MS2 run on KCuSiC in P4mm (remark: doubtful: it includes the strain energy of another functional's geometry) finished: ΔE_mix vs. P4/mmm KCuC₂ and P4/mmm KCuSi₂ = 241.4 meV atom⁻¹